DFT results

DFT (r2SCAN) run on MoTe2 (P-62c) finished: net moment per formula unit = 0.00 μB